DFT results

## Mg2Zn2Se3S (space group C2)
PET-OMat-S (machine-learned potential) results
alloy formation enthalpy from the I-42d parent compounds MgZnSe<sub>2</sub> and MgZnS<sub>2</sub>: 4.281 meV per atom